Compound & Space group & Theory & Long-wavelength refractive index & Electronic part of the relative permittivity (ε$_{el}$) & RI at 589 nm & Birefringence in the long-wavelength limit & Optical birefringence at 589 nm & ν$_{d}$ \\
\hline
K2CaH3F & Immm & r²SCAN shifted to the HSE06 gap & 1.57 & 2.46 & 1.60 & 0.020 & 0.028 & 23 \\